DFT results

## Ge4Mo3Si2 (I4/mmm)
r2SCAN meta-GGA results
conventional cell volume: 270.7 Å³
number of formula units Z: 2

## Au2CaY3 (Pmc2_1)
r2SCAN meta-GGA results
volume of the conventional unit cell (12 atoms): 322.8 Å³

## Ge4PdPt2 (R-3m)
SevenNet-0 (machine-learned potential) results
unit cell volume (hexagonal axes, Z = 3): 382.6 Å³

## cubic Laves phase LaPt2
DFT (PBEsol) results
volume of the conventional unit cell: 465.1 Å³
number of atoms in the cell: 24

## CCuIrY2 (P4/mmm)
PET-OMat-S (machine-learned potential) results
unit cell volume (5 atoms): 94.48 Å³

## Cl6Pb2Sn (R-3m)
vdW-DF3-opt1 results
volume of the unit cell (hexagonal axes, Z = 3): 791.1 Å³

## h-magnesia (P6_3/mmc)
r2SCAN meta-GGA results
conventional cell volume (Z = 2): 44.00 Å³

## LuPtSn (F-43m)
r2SCAN meta-GGA results
volume of the unit cell (Z = 4): 278.6 Å³

## PtCd (R-3m)
CHGNet 0.3.0 (machine-learned potential) results
unit cell volume (hexagonal axes): 106.2 Å³
number of formula units Z: 3

## γ-triphosphorus pentanitride
DFT-LDA results
volume of the unit cell: 145.6 Å³
number of atoms in the cell: 16

## Ga2Mn3O8 (C2/m)
r2SCAN meta-GGA results
volume of the unit cell (26 atoms): 294.1 Å³

## CrMgMoO4 (C2)
HSE06 hybrid DFT results
conventional cell volume (Z = 4): 304.1 Å³

## Na3LuI6 (R3)
PET-MAD-S 1.6+D3(BJ) (machine-learned potential) results
cell volume V (hexagonal axes): 1097 Å³
number of formula units Z: 3

## Li5Fe4O9 (C2/m)
r2SCAN+U results
conventional cell volume (36 atoms): 328.3 Å³

## AsMg2N3 (Cmc2_1)
DFT-LDA results
volume of the conventional unit cell (24 atoms): 283.5 Å³

## MnPd4Te (C2/m)
r2SCAN meta-GGA results
volume of the conventional unit cell: 193.6 Å³
number of formula units Z: 2
volume per atom: 16.13 Å³

## molybdenum tetrachloride (Cmmm)
rev-vdW-DF2 results
unit cell volume (Z = 2): 229.4 Å³

## AlInN3Y (Imm2)
DFT (PBEsol) results
cell volume: 141.7 Å³
number of formula units Z: 2

## Au2Cl5Cs2 (Cmmm)
rev-vdW-DF2 results
volume of the unit cell: 584.8 Å³
number of formula units Z: 2

## GaGeScTe4 (I-4m2)
PET-MAD-S 1.6 (machine-learned potential) results
conventional cell volume (Z = 2): 395.9 Å³

## AlLiMn2Ti2 (C2/m)
r2SCAN meta-GGA results
cell volume V (Z = 2): 185.8 Å³

## Co2NiPtSi4 (Pm)
DFT (PBEsol) results
unit cell volume (8 atoms): 99.13 Å³

## AlGa3N3Sb (R3m)
PET-OMat-S (machine-learned potential) results
volume of the unit cell (hexagonal axes, Z = 3): 365.7 Å³

## Mo2N4WZr (P-3m1)
PET-OMat-S (machine-learned potential) results
unit-cell volume (Z = 1): 84.91 Å³
volume per atom: 10.61 Å³

## SrPd2Sn (P63/mmc)
r2SCAN meta-GGA results
unit cell volume (8 atoms): 191.1 Å³

## Bi9Cd4Sr9 (Pbam)
MACE-MPA-0 (machine-learned potential) results
volume of the conventional unit cell: 1565 Å³
number of formula units Z: 2

## CrO32Si7Sr16 (P1)
r2SCAN0 results
unit cell volume (Z = 1): 779.5 Å³

## zirconium diboride (Cmmm)
PET-OMat-S (machine-learned potential) results
volume of the unit cell: 61.79 Å³
number of atoms in the cell: 6

## MoV2 (I4_1/amd)
DFT (PBEsol) results
volume of the unit cell (Z = 4): 166.4 Å³

## scandium sesquisulfide (C2/c)
r2SCAN meta-GGA results
volume of the conventional unit cell: 425.4 Å³
number of formula units Z: 4

## lead metasilicate (P2/c)
LAK results
unit cell volume (60 atoms): 917.4 Å³
volume per atom: 15.29 Å³

## AsCs3Ga3H3Sb2 (R3)
PBE0-1/3 results
unit cell volume (hexagonal axes, Z = 3): 969.3 Å³